First-principles data

r2SCAN run on Mg2BaSi2O7 (C2/c) finished: conventional cell volume = 1264 Å³, number of atoms in the cell = 96
r2SCANh run on bcc sodium finished: conventional cell volume (2 atoms) = 75.34 Å³, volume per atom = 37.67 Å³
HSE06 run on WPt (Pmma) finished: conventional cell volume (Z = 2) = 60.41 Å³
r2SCAN run on SnCaSe2 (R-3m) finished: conventional cell volume (hexagonal axes) = 325.4 Å³, number of atoms in the cell = 12, volume per atom = 27.12 Å³
MACE-MPA-0 (machine-learned potential) run on MoZr4N5 (R-3m) finished: conventional cell volume (hexagonal axes, 30 atoms) = 357.6 Å³
r2SCAN run on Zn2Zr3LiN (Fd-3m) finished: conventional cell volume = 1805 Å³, number of formula units Z = 16
GFN1-xTB (tight binding) run on Al12As9SbP2 (Pm) finished: conventional cell volume = 523.9 Å³, number of formula units Z = 1
PET-OMat-S (machine-learned potential) run on LuRh2Mn (Fm-3m) finished: conventional cell volume = 260.7 Å³, number of atoms in the cell = 16
SevenNet-l3i5 (machine-learned potential) run on L10 IrMn (P4/mmm) finished: conventional cell volume = 25.96 Å³, number of formula units Z = 1, volume per atom = 12.98 Å³
r2SCAN+U+rVV10 run on Fe2O3H (P1) finished: conventional cell volume = 126.5 Å³, number of formula units Z = 2, volume per atom = 10.54 Å³
r2SCAN+U run on RhNiSr2O6 (I4/m) finished: conventional cell volume = 480.0 Å³, number of atoms in the cell = 40, volume per atom = 12.00 Å³
vdW-DF-cx run on Li2Ca (Fd-3m) finished: conventional cell volume (Z = 8) = 669.0 Å³
HSE06 run on BeZnGe2N4 (Pc) finished: conventional cell volume (Z = 2) = 163.5 Å³
PBEsol run on NiPtCo (Imm2) finished: conventional cell volume (Z = 2) = 72.67 Å³, volume per atom = 12.11 Å³
r2SCAN run on chromium diselenide (Pa-3) finished: conventional cell volume = 229.4 Å³, number of atoms in the cell = 12
PBEsol run on CuFe3Si4 (R3) finished: conventional cell volume (hexagonal axes, Z = 3) = 262.8 Å³